We ran r2SCAN+rVV10 on monoclinic indium protactinium bromide (InPaBr6) [C2/m] and found that its Br 4p orbital occupancy per atom is 5.2 and its band center ε_4p − E_VBM of occupied Br states is -2.17 eV.

We ran HSE06 on tetragonal copper zinc iron telluride (CuZn2FeTe4) [I-42m] and found that its calculated Eg^dir is 1.04 eV.

We ran r2SCAN+rVV10 on cubic cesium lead cadmium bromide (Cs2PbCdBr6) [Fm-3m] and found that its enthalpy of formation is -1.47 eV/atom.

We ran PET-OMat-S (machine-learned potential) on tetragonal intermetallic Fe2PtAl3 [P4/mmm] and found that its cell volume per atom is 12.7 Å³/atom.

When orthorhombic intermetallic NbNi2 [Immm] is calculated with PBEsol, the cell volume per atom is 12.6 Å³/atom.

We ran r2SCAN with HSE06 band edges on an oxygen monovacancy (V_O) in beta-platinum(IV) oxide [Pnnm] (in equilibrium with the phases into which the crystal would decompose) (remark: further charges may be stable) and found that its energy of formation for net charge 0 with the electron chemical potential at the VBM is 1.93 eV.

When tetragonal intermetallic TaIrRhZn [I-4m2] (+1.5% uniaxial strain along [001]) is calculated with PBEsol, the minimum optical phonon frequency ω_min at the Γ point (imaginary modes negative) is 130.8 1/cm.

When hexagonal NdP3O9·3H2O [P-6] is calculated with r²SCAN, the optical permittivity ε_opt is 2.52, the ionic contribution to the dielectric constant is 3.70, the refraction index is 1.59, the linear birefringence is 0.050, the reflectance in the transparent region below the gap is 0.052 and the electronic polarizability αe is 18.8 Å³ per formula unit.

We ran r²SCAN on monoclinic intermetallic ZnIn [P21/m] and found that its PDOS(EF) of zinc 3d orbitals per eV per atom of Zn is 0.008, its PDOS(EF) of indium 5s orbitals per eV per atom of In is 0.095 and its PDOS(EF) of indium 5p orbitals per eV per atom of In is 0.35.

When monoclinic cesium cerium tin sulfide (Cs3Ce2SnS6) [C2/m] is calculated with r2SCAN+rVV10, the mean atoms-in-molecules (AIM) charge on Cs is 0.79 e, the mean atoms-in-molecules (AIM) charge on Ce is 1.95 e, the mean atoms-in-molecules (AIM) charge on Sn is 1.08 e and the mean atoms-in-molecules (AIM) charge on S is -1.22 e.

When hexagonal potassium arsenide(0001) surface [P63/mmc] (K termination above KAs, from the bulk band edges) is calculated with r2SCAN+rVV10, the valence band maximum below the vacuum level is 2.26 eV.

When tetragonal BaMn2PAs [I4mm] is calculated with PBEsol, the aggregate shear-wave velocity VS is 2.767 km/s and the Debye temperature derived from elastic moduli is 346.2 K.